Q: What does r2SCAN+U give for Sr2AlVO5 [Ima2, #46] (evaluated at temperature T = 600 K)?
A: The intragranular κ_lat along the a axis (grain size 100 nm) is 1.6 W m⁻¹ K⁻¹, the b-axis lattice thermal conductivity of a single 100 nm grain is 2.2 W m⁻¹ K⁻¹ and the c-axis lattice thermal conductivity of a single 100 nm grain is 2.7 W m⁻¹ K⁻¹.